DFT results

## Hf₂As (space group I4/mmm)
PET-OMAD-S (machine-learned potential) results
unit-cell volume (Z = 4): 224.2 Å³

## PdCo3Ge4 (space group Pm)
PET-OMat-S (machine-learned potential) results
unit cell volume: 112.8 Å³
number of atoms in the cell: 8